DFT results

Crystal & Symmetry & Functional & Result \\
\hline
CH4MoN2O4 & P2/c & r2SCAN+rVV10 & electron mass (along a) 2.4 m_e \\
TlCaBrCl2 & Cmcm & r2SCAN+rVV10 & electron mass (along b) 0.41 m_e; electron mass (along a) 0.55 m_e; electron mass (along c) 0.73 m_e \\
Rb2LaPrO4 & P2/m, #10 & DFT-r2SCAN & electron mass (at 2° from c) 0.64 m_e; electron mass (at 2° from the normal to the bc plane) 0.72 m_e; electron mass (along b) 0.73 m_e \\
C17H12F12N12 & I-4 & r2SCAN+rVV10 & electron mass (along c) 24 m_e \\
CsNI & C2/m, #12 & r2SCAN+rVV10 & electron mass (along c) 2.7 m_e; electron mass (along b) 3.8 m_e \\
C16H12N8Zn & C2/c, #15 & r2SCAN+rVV10 & electron mass (at 7° from the normal to the ab plane) 17 m_e; electron mass (along b) 20 m_e; electron mass (at 7° from a) 45 m_e \\
Ca3PuN4 & P2/c, #13 & DFT-r2SCAN & electron mass (along c) 4.6 m_e \\
Cs2KAuO2 & P4_2/mnm, #136 & r2SCAN+rVV10 & electron mass (in the ab plane) 0.71 m_e; electron mass (along c) 0.48 m_e \\